Calculated properties

compound & symmetry & system & theory & result \\
\hline
trigonal Ba$_3$SeS$_2$ & P$\bar{3}$m1 & - & r²SCAN+rVV10 and r²SCAN & Fröhlich coupling constant α for electrons 2.09; electron polaron binding energy 61 meV; polaron effective mass m*$_p$ (electron) 0.68 m_e; Fröhlich polaron coupling constant for holes 2.90; polaronic binding energy of a hole 85 meV; polaron mass for holes 1.8 m_e \\
monoclinic La$_6$P$_2$NSe$_3$ & C2/m & - & r²SCAN+rVV10 & ε″ (interband, 3 eV) 4.6; ε″ (interband, 5 eV) 7.4 \\
wurtzite-stannite Cu$_2$HgGeS$_4$ & - & - & GW (G₀W₀@r²SCAN) & quasiparticle renormalization factor Z at the VBM 0.67; CBM quasiparticle weight Z 0.73 \\
orthorhombic HgGeSe & Pmn2$_1$ & (110) surface plane, 9.9 Å film & PBEsol & average nearest-neighbour interatomic distance 2.640 Å; z$_{max}$ − z$_{min}$ of the slab's atomic positions 7.928 Å; minimum nearest-neighbour distance 2.450 Å \\
monoclinic Ag$_2$Al$_2$Se$_3$S & C2 & Se vacancy (VSe), site 2a at 0 0.71 0 & r²SCAN with HSE06 band edges & unpaired electron count at charge +2 0.00; unpaired electron count at charge 0 0.00; unpaired electron count at charge -1 1 \\
trigonal Al$_3$InS$_4$F$_4$ & P3m1 & - & LDA & formation energy per atom -1.98 eV per atom \\
MgGeAs2 & I-42d & - & r2SCAN & thermal expansion contribution to the band gap temperature coefficient at 300 K -0.11 meV/K; thermal-expansion term of the zero-point band-gap renormalisation -30 meV; lattice-expansion term of the band-gap renormalisation at 300 K -46 meV \\
hexagonal TeO$_3$ & P6$_3$22 & at 300 K & r2SCAN & median speed of heat-carrying phonons along the highest-κ direction 3.3 km/s; median τ$_{ph}$ (heat carriers, highest-κ direction) 19 ps \\